{"formula": "Zr₄RhGe", "sg": "No. 97", "xc": "r²SCAN", "imaginary part of the interband dielectric function at 0.5 eV": 109, "imaginary part of the interband dielectric function at 0.75 eV": 63, "imaginary part of the interband dielectric function at 1 eV": 48, "imaginary part of the interband dielectric function at 1.25 eV": 38, "imaginary part of the interband dielectric function at 1.5 eV": 36, "imaginary part of the interband dielectric function at 2 eV": 20}
{"formula": "La₂TaNbN₅", "sg": "No. 36", "xc": "r²SCAN", "product of resistivity and electron mean free path along the least favourable axis [×10⁻¹⁶ Ω m²]": 55.3}